{"formula": "Mg2ZnN2", "sg": "I4/mmm", "case": "holes", "xc": "HSE06 + SOC", "Seebeck coefficient at 300 K (doping 1e+18 per cm³) [μV/K]": 682, "Seebeck coefficient at 300 K (doping 1e+19 per cm³) [μV/K]": 484, "Seebeck coefficient at 300 K (doping 1e+20 per cm³) [μV/K]": 287, "Seebeck coefficient at 300 K (doping 1e+21 per cm³) [μV/K]": 108}
{"formula": "monoclinic Sc2C3N6", "sg": "C2/m", "case": "holes in the valence band", "xc": "r²SCAN + SOC", "Seebeck coefficient at 300 K (doping 1e+18 per cm³) [μV/K]": 592, "Seebeck coefficient at 300 K (doping 1e+19 per cm³) [μV/K]": 394, "Seebeck coefficient at 300 K (doping 1e+20 per cm³) [μV/K]": 203, "Seebeck coefficient at 300 K (doping 1e+21 per cm³) [μV/K]": 50}
{"formula": "monoclinic HfAu2Te3", "sg": "C2/m", "case": "electron carriers", "xc": "HSE06 + SOC", "Seebeck coefficient at 300 K (doping 1e+18 per cm³) [μV/K]": -566, "Seebeck coefficient at 300 K (doping 1e+19 per cm³) [μV/K]": -370, "Seebeck coefficient at 300 K (doping 1e+20 per cm³) [μV/K]": -191, "Seebeck coefficient at 300 K (doping 1e+21 per cm³) [μV/K]": -53}
{"formula": "tetragonal AlSrGeF", "sg": "P4/nmm", "case": "electron carriers", "xc": "HSE06 + SOC", "Seebeck coefficient at 300 K (doping 1e+18 per cm³) [μV/K]": 34, "Seebeck coefficient at 300 K (doping 1e+19 per cm³) [μV/K]": 28}